Within r²SCAN+rVV10, Ce2SnBr8 [C2/m] is found to have a first-neighbor distance r(Ce–Br) of 2.92 Å and a first-neighbor distance r(Sn–Br) of 2.94 Å.
Pt9Cr2Mg [P4/mmm] was studied in r²SCAN, where its Fermi-level density of states g(E_F) in the presence of SOC equals 0.98 per eV per atom and its cohesive energy including spin-orbit coupling equals 5.00 eV/atom.